{"compound": "γ-CuI", "space_group": "F-43m", "method": "BLYP", "isotropic shear modulus [GPa]": 14.1, "polycrystalline elastic modulus E [GPa]": 36.5, "isotropic transverse contraction ratio": 0.299, "single-crystal elastic constant C11 [GPa]": 41.4, "single-crystal elastic constant C12 [GPa]": 24.7, "single-crystal elastic constant C13 [GPa]": 24.7, "measured": "C11 = 45.1 GPa (sphalerite), C12 = 30.7 GPa (sphalerite)"}
{"compound": "trigonal BaO₆RuTe", "space_group": "P312", "method": "r²SCAN", "K/μ": 2.49, "longitudinal elastic wave velocity (v_l) [km/s]": 5.21, "transverse speed of sound [km/s]": 2.67, "average sound speed v_avg [km/s]": 2.99, "Debye temperature (Θ_D) [K]": 357, "minimum phonon thermal conductivity [W/(m·K)]": 0.95}